* CsYCdTe3 in Cmcm: r2SCAN+rVV10 shifted to the HSE06 gap calculated onset above band gap 0.15 eV, onset of direct absorption at 10 per μm 2.97 eV, direct absorption at 589 nm 0.00 per μm, efficiency of an ideal solar cell 0.5 μm thick by direct absorption 13.1 %
* Na4Np3PuS8 in R-3m: r2SCAN shifted to the HSE06 gap calculated onset above band gap 0.08 eV, onset of direct absorption at 10 per μm 1.57 eV, direct absorption at 589 nm 20 per μm, efficiency of an ideal solar cell 0.5 μm thick by direct absorption 31.1 %
* BaLaAgTeSe2 in Cmcm: r2SCAN+rVV10 shifted to the HSE06 gap calculated onset above band gap 0.64 eV, onset of direct absorption at 10 per μm 3.35 eV, direct absorption at 589 nm 0.061 per μm, efficiency of an ideal solar cell 0.5 μm thick by direct absorption 11.0 %
* Te2Se in P63mc: r2SCAN+rVV10 shifted to the HSE06 gap calculated onset above band gap 0.07 eV, onset of direct absorption at 10 per μm 1.20 eV, direct absorption at 589 nm 67 per μm, efficiency of an ideal solar cell 0.5 μm thick by direct absorption 24.7 %
* monoclinic Na2PuAlH8 in P2/m: r2SCAN shifted to the HSE06 gap calculated onset above band gap 0.01 eV, onset of direct absorption at 10 per μm 1.53 eV, efficiency of an ideal solar cell 0.5 μm thick by direct absorption 31.6 %
* trigonal SrIrSbO6 in P-31c: r2SCAN shifted to the HSE06 gap calculated onset above band gap 0.13 eV, onset of direct absorption at 10 per μm 1.52 eV, efficiency of an ideal solar cell 0.5 μm thick by direct absorption 26.1 %
* tetragonal MgHfN2 in I4_1/amd: r2SCAN shifted to the HSE06 gap calculated onset above band gap 1.19 eV, onset of direct absorption at 10 per μm 3.61 eV, direct absorption at 589 nm 0.011 per μm, efficiency of an ideal solar cell 0.5 μm thick by direct absorption 3.2 %
* monoclinic C10H15N3O2 in P2/c: r2SCAN+rVV10 shifted to the HSE06 gap calculated onset above band gap 0.07 eV, onset of direct absorption at 10 per μm 2.53 eV, direct absorption at 589 nm 0.00 per μm, efficiency of an ideal solar cell 0.5 μm thick by direct absorption 13.6 %
* trigonal RuIrF6 in P312: r2SCAN shifted to the HSE06 gap calculated onset above band gap 0.04 eV, onset of direct absorption at 10 per μm 2.56 eV, direct absorption at 589 nm 0.00 per μm, efficiency of an ideal solar cell 0.5 μm thick by direct absorption 12.8 %
* trigonal KRuIO6 in P312: r2SCAN shifted to the HSE06 gap calculated onset above band gap 0.08 eV, onset of direct absorption at 10 per μm 1.97 eV, efficiency of an ideal solar cell 0.5 μm thick by direct absorption 21.7 %
* monoclinic P2TeS8 in C2/m: r2SCAN+rVV10 shifted to the HSE06 gap calculated onset above band gap 0.44 eV, onset of direct absorption at 10 per μm 2.26 eV, direct absorption at 589 nm 0.52 per μm, efficiency of an ideal solar cell 0.5 μm thick by direct absorption 16.9 %
* triclinic C18H13ClN2O2 in P-1: r2SCAN+rVV10 shifted to the HSE06 gap calculated onset above band gap 0.09 eV, onset of direct absorption at 10 per μm 2.67 eV, direct absorption at 589 nm 0.00 per μm, efficiency of an ideal solar cell 0.5 μm thick by direct absorption 10.5 %